First-principles data

Formula & Space group & Functional & Result \\
\hline
GaAlP2 & Cm & r²SCAN+D3(BJ) & unit cell volume (24 atoms) 483.7 Å³ \\
AlGa3N3As & Cm & HISS & unit cell volume 213.8 Å³; number of atoms in the cell 16; volume per atom 13.36 Å³ \\
Ca16 Cr15 O48 S1 & P-1 & r²SCAN+U & unit cell volume (80 atoms) 836.8 Å³ \\
Cu2 Hf1 Se3 & P2$_{1}$/m & r²SCAN+D3(BJ) & unit cell volume (12 atoms) 254.5 Å³ \\
C2 Hf1 Mo1 & R3m & HSE06 hybrid DFT & unit cell volume (hexagonal axes, Z = 3) 135.2 Å³; volume per atom 11.27 Å³ \\
Nb1 Ta1 W6 & Cmmm & r²SCAN+SOC & unit cell volume 261.4 Å³; number of formula units Z 2 \\
gold dioxide (AuO$_{2}$) & Fm-3m & MACE-MPA-0 (machine-learned potential) & unit cell volume (12 atoms) 128.3 Å³; volume per atom 10.69 Å³ \\
zirconium monosilicide (ZrSi) & Fm-3m & r²SCAN+rVV10 & unit cell volume 156.8 Å³; number of atoms in the cell 8 \\
C1 Co1 La2 Mg1 & P4/mmm & HSE06 hybrid DFT & unit cell volume 108.5 Å³; number of formula units Z 1 \\
YInGe2O7 & C2 & DFT (PBE) & unit cell volume (22 atoms) 305.5 Å³; volume per atom 13.89 Å³ \\
Hf1 O12 Pb4 Sn2 Ti1 & I4mm & MACE-MPA-0 (machine-learned potential) & unit cell volume 559.3 Å³; number of formula units Z 2; volume per atom 13.98 Å³ \\
B1 Ga2 In3 N6 & P3m1 & DFT (PBE) & unit cell volume (12 atoms) 155.6 Å³ \\
hexagonal vanadium disilicide & - & DFT (PBEsol) & unit cell volume 112.2 Å³; number of formula units Z 3 \\
La2Cr2Si2N & C2/m & r2SCAN meta-GGA & unit cell volume (14 atoms) 260.7 Å³ \\
Br1 Cs2 Hg1 & Cmcm & HSE06 hybrid DFT & unit cell volume (16 atoms) 848.7 Å³ \\
Fe1 Ni2 Pt1 & P4/mmm & HSE06 hybrid DFT & unit cell volume 50.31 Å³; number of formula units Z 1 \\